Simulation summary

Q: What does r²SCAN give for Al2Ag3Y (#65)?
A: The interband ε2 at 0.5 eV is 62, the interband ε2 at 0.75 eV is 33, the interband ε2 at 1 eV is 15, the interband ε2 at 1.25 eV is 11, the interband ε2 at 1.5 eV is 11 and the interband ε2 at 2 eV is 12.

Q: What does r²SCAN give for SrAgGaSn2 (I-4m2)?
A: The interband ε2 at 3 eV is 17 and the interband ε2 at 5 eV is 4.7.

Task: estimate the r²SCAN result for Ag2ScSb (#123).
Answer: interband ε2 at 0.5 eV 28, interband ε2 at 0.75 eV 23, interband ε2 at 1 eV 21, interband ε2 at 1.25 eV 19, interband ε2 at 1.5 eV 23 and interband ε2 at 2 eV 24

Task: estimate the r²SCAN result for NaAuGa3 (I4mm).
Answer: interband ε2 at 0.5 eV 36, interband ε2 at 0.75 eV 35, interband ε2 at 1 eV 20, interband ε2 at 1.25 eV 20, interband ε2 at 1.5 eV 25 and interband ε2 at 2 eV 18

Task: estimate the r²SCAN result for CuNi2Mg3 (#65).
Answer: interband ε2 at 3 eV 11 and interband ε2 at 5 eV 4.1

Q: What does r²SCAN+rVV10 give for NiZnTe (#160)?
A: The interband ε2 at 3 eV is 6.2 and the interband ε2 at 5 eV is 8.6.

Task: estimate the r²SCAN result for Zn3La (#59).
Answer: interband ε2 at 0.5 eV 61, interband ε2 at 0.75 eV 45, interband ε2 at 1 eV 39, interband ε2 at 1.25 eV 33, interband ε2 at 1.5 eV 21 and interband ε2 at 2 eV 19

Q: What does r²SCAN give for AlRuY2 (#123)?
A: The interband ε2 at 3 eV is 16 and the interband ε2 at 5 eV is 7.8.

Task: estimate the r²SCAN result for GaTiRh2 (#225).
Answer: interband ε2 at 0.5 eV 18, interband ε2 at 0.75 eV 30, interband ε2 at 1 eV 31, interband ε2 at 1.25 eV 7.5, interband ε2 at 1.5 eV 5.3 and interband ε2 at 2 eV 18

Task: estimate the r²SCAN result for ZnRuNiGe (#216).
Answer: interband ε2 at 3 eV 12 and interband ε2 at 5 eV 7.7

Task: estimate the r²SCAN+rVV10 result for AA-stacked graphite (C).
Answer: interband ε2 at 0.5 eV 5.6, interband ε2 at 0.75 eV 6.3, interband ε2 at 1 eV 7.3, interband ε2 at 1.25 eV 7.2, interband ε2 at 1.5 eV 6.4 and interband ε2 at 2 eV 5.3

Q: What does r²SCAN give for CuLaH4 (#11)?
A: The interband ε2 at 3 eV is 6.4 and the interband ε2 at 5 eV is 3.6.

Q: What does r²SCAN give for Pt6MgSb (#123)?
A: The interband ε2 at 3 eV is 19 and the interband ε2 at 5 eV is 7.9.

Q: What does r²SCAN give for Al2Ni8As (#71)?
A: The interband ε2 at 3 eV is 9.3 and the interband ε2 at 5 eV is 7.4.

Task: estimate the r²SCAN result for BaPd3Pt2 (P6/mmm).
Answer: interband ε2 at 3 eV 10 and interband ε2 at 5 eV 5.9

Q: What does r²SCAN give for In3RuSc3Ge2 (#189)?
A: The interband ε2 at 3 eV is 24 and the interband ε2 at 5 eV is 9.6.

Task: estimate the r²SCAN result for Nb3VSn2C2 (P3m1).
Answer: interband ε2 at 3 eV 16 and interband ε2 at 5 eV 15

Task: estimate the r²SCAN result for ScRh7 (Fm-3m).
Answer: interband ε2 at 0.5 eV 228, interband ε2 at 0.75 eV 105, interband ε2 at 1 eV 71, interband ε2 at 1.25 eV 50, interband ε2 at 1.5 eV 39 and interband ε2 at 2 eV 23

Q: What does r²SCAN give for LaPd2Ge3 (I4/mmm)?
A: The interband ε2 at 0.5 eV is 57, the interband ε2 at 0.75 eV is 45, the interband ε2 at 1 eV is 40, the interband ε2 at 1.25 eV is 26, the interband ε2 at 1.5 eV is 18 and the interband ε2 at 2 eV is 13.

Task: estimate the r²SCAN result for Au3Cu2La3 (#63).
Answer: interband ε2 at 3 eV 8.9 and interband ε2 at 5 eV 6.4

Q: What does r²SCAN give for YPdPtZn (R3m)?
A: The interband ε2 at 3 eV is 9.7 and the interband ε2 at 5 eV is 5.2.

Task: estimate the r²SCAN result for rock-salt VN (#225).
Answer: interband ε2 at 0.5 eV 27, interband ε2 at 0.75 eV 24, interband ε2 at 1 eV 21, interband ε2 at 1.25 eV 20, interband ε2 at 1.5 eV 11 and interband ε2 at 2 eV 10

Q: What does r²SCAN give for Pd2SrGe (#194)?
A: The interband ε2 at 3 eV is 4.4 and the interband ε2 at 5 eV is 5.6.

Q: What does r²SCAN give for Y3Au4Al2 (Amm2)?
A: The interband ε2 at 0.5 eV is 70, the interband ε2 at 0.75 eV is 40, the interband ε2 at 1 eV is 24, the interband ε2 at 1.25 eV is 22, the interband ε2 at 1.5 eV is 21 and the interband ε2 at 2 eV is 17.